| crystal | symmetry | system | functional | remark | result |
|---|---|---|---|---|---|
| antifluorite beryllium carbide | - | Cu substituting for Be (Cu_Be), growth conditions most conducive to defect formation | r2SCAN with HSE06 band edges | - | formation energy (charge 0, Fermi level at VBM) 3.23 eV; formation energy (charge -1, Fermi level at VBM) 3.28 eV |
| MgNi4Au | F-43m | - | r²SCAN | - | nickel site moment 0.49 μ_B |
| BaSn3O4 | P-62c | - | HSE | - | calculated VBM–CBM gap 2.56 eV |
| SrAs2O6 | P-31m | Cl substituting for O (Cl_O) | HSE | further charges may be stable | trap level E_t − E_v (1+/1-) 4.44 eV; trap depth E_c − E_t (1+/1-) 1.15 eV |